First-principles data

formula, symmetry, method, result
BiInCs2I6, Fm-3m, r2SCAN, volume of the conventional unit cell (Z = 4) 1989 Å³
Sr4GeTeI2, P2/m, PBEsol+D3(BJ), conventional cell volume 279.3 Å³; number of atoms in the cell 8; volume per atom 34.91 Å³
Zn2HgTe3, P3m1, HSE06, volume of the conventional unit cell (Z = 1) 186.4 Å³
Nb2S5, Pbam, PBE, volume of the conventional unit cell 396.1 Å³; number of atoms in the cell 14